First-principles data

Al₂Be₂Si₂P₅N [P1], -1.2% [100] uniaxial strain / r²SCAN / lowest ω_opt(Γ) (< 0 if imaginary) 131.1 cm^-1
CoPd6Cu [C2/m] / r²SCAN / saturation magnetization 0.38 T / P(E_F) -60 %
In2Po5, Zn substituting for In in a sheet, 1 in 10 / BEEF-vdW (remark: doubtful) / total magnetization of the cell 0.471 μ_B / maximum local spin moment 0.044 μ_B
CsAgBr6 [P-1] / r2SCAN+rVV10 / volume 32.4 A^3/atom